Calculated properties

## (111)-oriented spinel CuCr2Se4 surface
r²SCAN results
adsorption energy E_ads of Cl at the r2SCAN level: -1.30 eV